First-principles data

MgCN2 (space group R-3m) / BEEF-vdW / cell volume (hexagonal axes): 134.8 Å³ / number of atoms in the cell: 12
TiNbCN (space group No. 123) / r2SCAN / cell volume (4 atoms): 41.85 Å³ / volume per atom: 10.46 Å³
Sc2Ni (space group No. 62) / r2SCAN / cell volume: 223.9 Å³ / number of atoms in the cell: 12
MgRh5 (space group No. 155) / HSE06 / cell volume (hexagonal axes, Z = 3): 248.8 Å³